Computed values

Q: What does r2SCAN give for Ni2TlSe3 (space group #187)?
A: The unit cell volume (6 atoms) is 118.4 Å³.

Q: What does r2SCAN give for HgInGaS4 (space group I-4)?
A: The conventional cell volume (Z = 2) is 348.0 Å³.

Q: What does PBEsol give for Nb4CN3 (space group Pm)?
A: The unit cell volume is 93.75 Å³ and the number of atoms in the cell is 8.

Task: estimate the rev-vdW-DF2 result for tantalum triselenide (space group #11).
Answer: unit cell volume 349.3 Å³ and number of formula units Z 4

Task: estimate the SevenNet-l3i5 (machine-learned potential) result for cubic Laves phase Cr2Nb.
Answer: unit-cell volume 336.9 Å³ and number of atoms in the cell 24

Task: estimate the PBE result for NiCoFe (space group #107).
Answer: cell volume 67.36 Å³ and number of atoms in the cell 6

Q: What does r2SCAN+SOC give for Y6Sb3Te2Se (space group #12)?
A: The volume of the conventional unit cell (24 atoms) is 688.2 Å³.

Task: estimate the PBEsol result for Al10Pt4NbTa (space group #65).
Answer: unit cell volume 484.1 Å³, number of formula units Z 2 and volume per atom 15.13 Å³